Calculated properties

rock salt rubidium hydride; HSE06+D3; volume of the conventional unit cell: 199.5 Å³; number of atoms in the cell: 8; volume per atom: 24.94 Å³
Am₃CrN₅ [#140]; r2SCAN; volume of the conventional unit cell (Z = 4): 474.8 Å³
F₆K₂MnNi [#139]; r2SCAN+U; unit cell volume: 548.8 Å³; number of atoms in the cell: 40
Sb4Te3 [R-3m]; PBEsol; unit cell volume (hexagonal axes, 21 atoms): 649.9 Å³
Cd₅MgS₄Te₂ [#156]; MACE-MPA-0 (machine-learned potential); conventional cell volume: 352.8 Å³; number of atoms in the cell: 12
Rb2MnFeC6N6 [Fm-3m]; PET-OMat-S (machine-learned potential); unit cell volume: 996.9 Å³; number of formula units Z: 4
μ-Fe₇W₆; EAM (force field); conventional cell volume (hexagonal axes): 528.4 Å³; number of atoms in the cell: 39
rock-salt CsBr [Fm-3m]; AM05; unit cell volume: 386.5 Å³; number of atoms in the cell: 8; volume per atom: 48.31 Å³
B₂CoFe₃ [#42]; PBEsol; unit cell volume (24 atoms): 205.2 Å³
GeNiPt₂ [#69]; r2SCAN; unit cell volume: 444.5 Å³; number of formula units Z: 8
AlGaSe₅ [#82]; PBEsol; cell volume: 332.5 Å³; number of formula units Z: 2
AsIn₂P [#8]; PBE; unit cell volume (24 atoms): 667.7 Å³
In4Sb3P [Pmm2]; r2SCAN+rVV10; unit cell volume (8 atoms): 257.1 Å³
YNiSb [F-43m]; LDA; cell volume V (Z = 4): 240.4 Å³; volume per atom: 20.04 Å³
H₂KN [#11]; PET-OMAD-S (machine-learned potential); cell volume (8 atoms): 102.9 Å³
HfSn₂V₂Zr [#63]; HSE03; conventional cell volume: 460.8 Å³; number of atoms in the cell: 24